Computed values

We ran r2SCAN+rVV10 on Pt2HfAl (P63/mmc) and found that its unit-cell volume is 134.2 Å³ and its number of atoms in the cell is 8. When Zr₃Ti₃Zn₂Si (No. 189) is calculated with r²SCAN, the unit-cell volume is 163.3 Å³ and the number of formula units Z is 1. We ran HSE06 on Ba₂CoO₃ (No. 71) and found that its unit-cell volume is 200.1 Å³ and its number of atoms in the cell is 12. We ran r²SCAN on Ru₂Ir (No. 164) and found that its unit-cell volume is 41.28 Å³ and its number of atoms in the cell is 3. We ran r²SCAN on GdNiAl₂ (No. 63) and found that its unit-cell volume (16 atoms) is 288.3 Å³ and its volume per atom is 18.02 Å³. We ran MACE-MPA-0 (machine-learned potential) on Co3Cu2 (R-3m) and found that its unit-cell volume (hexagonal axes) is 170.2 Å³, its number of atoms in the cell is 15 and its volume per atom is 11.34 Å³. When C₁₈H₁₄O₂ (No. 2) is calculated with r2SCAN+rVV10, the unit-cell volume (Z = 2) is 607.9 Å³. When LuCu4Ga (Cmmm) is calculated with r2SCAN+SOC, the unit-cell volume (12 atoms) is 174.6 Å³ and the volume per atom is 14.55 Å³. We ran HSE06 on SrSn₂As₂ (No. 164) and found that its unit-cell volume is 148.4 Å³ and its number of formula units Z is 1. We ran PBEsol+D3(BJ) on RbLaSSe (R3m) and found that its unit-cell volume (hexagonal axes, Z = 3) is 361.3 Å³. When YInSc₂Te₂ (No. 99) is calculated with r²SCAN, the unit-cell volume (Z = 1) is 159.1 Å³. We ran PBEsol on TlSbCl₆ (No. 12) and found that its unit-cell volume (16 atoms) is 501.2 Å³ and its volume per atom is 31.33 Å³. We ran MACE-MPA-0 (machine-learned potential) on NaCu4S3O (P3m1) and found that its unit-cell volume (Z = 1) is 145.0 Å³. When Fe₆Co (No. 148) is calculated with PBEsol, the unit-cell volume (hexagonal axes) is 229.5 Å³, the number of formula units Z is 3 and the volume per atom is 10.93 Å³. We ran r2SCAN+D3(BJ) on SiGe₃N₄ (No. 6) and found that its unit-cell volume is 110.6 Å³, its number of formula units Z is 1 and its volume per atom is 13.83 Å³. We ran LDA on Cu₄In₃ScO₈ (No. 12) and found that its unit-cell volume (32 atoms) is 421.0 Å³. We ran r2SCAN+D3(BJ)-ATM on YSc2AlN4 (R-3m) and found that its unit-cell volume (hexagonal axes, Z = 3) is 271.4 Å³. We ran r2SCAN+U on CaCo₂O₄ (No. 88) and found that its unit-cell volume is 309.4 Å³ and its number of atoms in the cell is 28. When matlockite-type BiOI is calculated with vdW-DF3-opt2, the unit-cell volume (6 atoms) is 147.4 Å³. When In₂AlBN₄ (No. 38) is calculated with TPSS, the unit-cell volume is 186.7 Å³ and the number of atoms in the cell is 16. We ran r²SCAN on Ti6Li2ZnSn3 (C2/m) and found that its unit-cell volume is 414.8 Å³ and its number of atoms in the cell is 24. When Al₃CoNi (No. 156) is calculated with LDA, the unit-cell volume (Z = 1) is 65.36 Å³ and the volume per atom is 13.07 Å³. When K₂B₁₁C (No. 99) is calculated with r²SCAN, the unit-cell volume is 144.5 Å³ and the number of atoms in the cell is 14. When VFe₂Ni (No. 166) is calculated with MACE-MPA-0 (machine-learned potential), the unit-cell volume (hexagonal axes) is 144.1 Å³, the number of formula units Z is 3 and the volume per atom is 12.01 Å³. We ran PBE on PtIrSi (F-43m) and found that its unit-cell volume is 206.0 Å³ and its number of formula units Z is 4. When AgZn₅ (No. 189) is calculated with LDA, the unit-cell volume (6 atoms) is 81.19 Å³. We ran PET-OMat-S (machine-learned potential) on GeBiSbSe₄ (No. 119) and found that its unit-cell volume (14 atoms) is 384.1 Å³ and its volume per atom is 27.44 Å³. We ran PBE on AgB₃P₃ (No. 6) and found that its unit-cell volume is 118.5 Å³ and its number of formula units Z is 1. When TiV5C6 (C2/m) is calculated with r²SCAN, the unit-cell volume (24 atoms) is 217.9 Å³. When In₄Sb₃Bi (No. 25) is calculated with PBEsol, the unit-cell volume (Z = 1) is 283.8 Å³. We ran PBEsol on ZnSnH₆ (No. 148) and found that its unit-cell volume (hexagonal axes) is 280.3 Å³ and its number of atoms in the cell is 24. We ran r²SCAN on In₄Hf₉N₆ (No. 187) and found that its unit-cell volume (19 atoms) is 295.6 Å³.